Within DFT-PBE, Fe3Pt2 (space group P4/mmm) is found to have a unit cell volume of 135.8 Å³ and a number of formula units Z of 2.